Crystal	Symmetry	Method	Remark	Result
Li<sub>5</sub>Mn<sub>2</sub>CrTi<sub>2</sub>O<sub>10</sub>	C2/m	r2SCAN+U	-	unit-cell volume 382.8 Å³; number of formula units Z 2
Ti<sub>3</sub>N<sub>2</sub>O<sub>3</sub>	Cmc2<sub>1</sub>	GGA-PBEsol	-	unit-cell volume 363.5 Å³; number of atoms in the cell 32; volume per atom 11.36 Å³
Al<sub>5</sub>AsSe<sub>4</sub>	Immm	GGA-PBEsol	-	unit-cell volume (20 atoms) 384.6 Å³; volume per atom 19.23 Å³
Sc<sub>5</sub>SeS<sub>4</sub>	R-3m	r2SCAN+rVV10	-	unit-cell volume (hexagonal axes) 540.6 Å³; number of formula units Z 3
Na<sub>2</sub>Pb<sub>2</sub>Si<sub>2</sub>O<sub>9</sub>	Cmcm	r²SCAN	-	unit-cell volume 826.8 Å³; number of atoms in the cell 60
ordered Sn<sub>0.5</sub>Ge<sub>0.5</sub>Se<sub>2</sub>	C2/c	rVV10	doubtful: it relaxed to a cell whose proportions differ from the given one's by over 8%	unit-cell volume (24 atoms) 609.1 Å³
WMo<sub>2</sub>	P-1	HISS	-	unit-cell volume (Z = 2) 92.78 Å³
Al<sub>2</sub>AsSb	R3m	GGA-PBE	-	unit-cell volume (hexagonal axes) 321.0 Å³; number of formula units Z 3
CoBr2	I-42d	r2SCAN+U	-	unit-cell volume 368.2 Å³; number of formula units Z 4
BaPdInAl<sub>2</sub>	I4mm	SevenNet-l3i5 (machine-learned potential)	-	unit-cell volume (10 atoms) 244.3 Å³
MnPd<sub>5</sub>Cu<sub>2</sub>	I4/mmm	r²SCAN	-	unit-cell volume (16 atoms) 225.9 Å³; volume per atom 14.12 Å³
FeOs<sub>2</sub>O<sub>6</sub>	P4<sub>2</sub>/mnm	r²SCAN	-	unit-cell volume 191.9 Å³; number of formula units Z 2; volume per atom 10.66 Å³
vanadium (V)	Fd-3m	GGA-PBEsol	-	unit-cell volume 319.8 Å³; number of atoms in the cell 24
ScRh2Pt2In3	Cm	r²SCAN	-	unit-cell volume (16 atoms) 271.0 Å³; volume per atom 16.94 Å³
NiP<sub>2</sub>O<sub>5</sub>F<sub>2</sub>	C2	r2SCAN+U	-	unit-cell volume 261.2 Å³; number of formula units Z 2
TaNbRu3Co3	P4mm	r²SCAN	-	unit-cell volume (Z = 1) 105.2 Å³; volume per atom 13.15 Å³
Ca<sub>2</sub>ScBiO<sub>6</sub>	Fm-3m	r²SCAN	-	unit-cell volume 546.4 Å³; number of formula units Z 4
Nb<sub>3</sub>B<sub>2</sub>	P4/mbm	r²SCAN	-	unit-cell volume 126.7 Å³; number of formula units Z 2
NiPt<sub>2</sub>Bi<sub>3</sub>	P6<sub>3</sub>/mmc	r²SCAN	-	unit-cell volume 261.4 Å³; number of formula units Z 2; volume per atom 21.78 Å³
Sr<sub>3</sub>CoC<sub>3</sub>N<sub>3</sub>	P6<sub>3</sub>/m	GGA-PBEsol	-	unit-cell volume 343.7 Å³; number of atoms in the cell 20; volume per atom 17.18 Å³
Lu<sub>2</sub>Th<sub>2</sub>O<sub>7</sub>	Fd-3m	r²SCAN	-	unit-cell volume 1271 Å³; number of formula units Z 8
Sr<sub>23</sub>CePoTe<sub>7</sub>O<sub>48</sub>	P1	r2SCANh	-	unit-cell volume 1198 Å³; number of atoms in the cell 80
vacancy-ordered double perovskite Cs2SnBr6	Fm-3m	LDA	-	unit-cell volume 1155 Å³; number of formula units Z 4; volume per atom 32.09 Å³
Zr<sub>3</sub>Cu<sub>3</sub>PdSi<sub>2</sub>	P-62m	GGA-PBEsol	-	unit-cell volume (Z = 1) 140.8 Å³
FrKBrCl	P2/m	r²SCAN	-	unit-cell volume 326.6 Å³; number of atoms in the cell 8; volume per atom 40.82 Å³
K<sub>9</sub>Pb	P6<sub>3</sub>/m	r²SCAN	-	unit-cell volume (Z = 2) 1340 Å³
YOs<sub>2</sub>Si<sub>2</sub>	I4/mmm	r²SCAN	-	unit-cell volume 166.8 Å³; number of formula units Z 2
mercury telluride-II	-	LDA	doubtful	unit-cell volume (Z = 3) 160.3 Å³
Sb<sub>2</sub>PAs	P-4m2	PET-OMAD-S (machine-learned potential)	-	unit-cell volume (Z = 1) 113.7 Å³
RuTiCN	P6<sub>3</sub>mc	r²SCAN	-	unit-cell volume (Z = 2) 85.30 Å³; volume per atom 10.66 Å³
Sr<sub>3</sub>AlO	Pm-3m	r²SCAN	-	unit-cell volume (Z = 1) 138.2 Å³
NdRhIr₂B₂	Cmmm	r²SCAN	-	unit-cell volume (12 atoms) 163.4 Å³